Calculated properties

Q: What does DFT-r2SCAN give for Ti₃CoIr₂Al₆ (space group Cmmm) (at 15 GPa)?
A: The lowest zone-centre optic mode frequency (negative when imaginary) is 122.4 1/cm.

Q: What does rVV10 give for BiSb₃S₂Te₄ (space group R3m)?
A: The lowest zone-centre optic mode frequency (negative when imaginary) is 14.75 1/cm.